DFT results

* BaMnC [P4/nmm, tetragonal]: r²SCAN+rVV10 ratio of absorption cross-section to particle volume for a small sphere suspended in water at wavelengths of 400 to 700 nm 25 μm²/μm³, ratio of absorption cross-section to particle volume for a small sphere suspended in water at wavelengths of 700 to 1350 nm 7.8 μm²/μm³
* La2Ni4PdSi3 [P-4m2, tetragonal]: DFT-r2SCAN ratio of absorption cross-section to particle volume for a small sphere suspended in water at wavelengths of 400 to 700 nm 21 μm²/μm³, ratio of absorption cross-section to particle volume for a small sphere suspended in water at wavelengths of 700 to 1350 nm 6.8 μm²/μm³